Calculated properties

With PBEsol, harmonic, we obtain for LiPtH3 [Pm-3m] a ratio of upper to lower edge frequency of the lowest phonon band gap (PBEsol, 1 if no gap) of 2.54, a PBEsol zero-point energy of 109.9 meV/atom, a PBEsol vibrational entropy S_vib at 298 K of 91.5 J/(mol K) and an ω_tilt of the octahedra (PBEsol, negative if imaginary) of 182 cm⁻¹.
Experimentally, BN (P63mc) has a linear thermal expansion coefficient of 2.7 10⁻⁶/K (wurtzite (w-BN)), a linear thermal expansion coefficient of 2.3 10⁻⁶/K (wurtzite, in the basal plane, 300 K), a linear thermal expansion coefficient of 2.7 10⁻⁶/K (wurtzite, along c, 300 K) and a heat capacity of 16.45 J/(mol K) (w-BN, wurtzite, 298.15 K, adiabatic calorimetry). Calculations on wurtzite boron nitride (BN) with PBEsol yield a lowest zone-centre optic mode frequency (negative when imaginary) of 468.1 cm⁻¹, an average linear CTE at 300 K of 1.642 ppm/K, a CTE perpendicular to c at 300 K of 1.627 ppm/K, a linear thermal expansion coefficient parallel to the c axis at 300 K of 1.673 ppm/K, a Grüneisen parameter at 300 K of 0.828 and a heat capacity C_p at 300 K of 16.348 J/(mol K).
Calculations on MgZn3Te4 [P-4m2] with PBEsol, quasi-harmonic to first order, at constant pressure yield a PBEsol specific heat at constant pressure at 300 K of 192.0 J/(mol K).
With PBEsol, we obtain for Y3TlZn2 [P-3m1] an average linear CTE at 300 K of 11.86 ppm/K, a Grüneisen parameter at 300 K of 1.353, a heat capacity C_p at 300 K of 151.74 J/(mol K) and an entropy S at T = 298.15 K of 266.88 J/(mol K).